SrCaCo4As4 in Cmmm; r²SCAN; cell volume V: 345.8 Å³; number of formula units Z: 2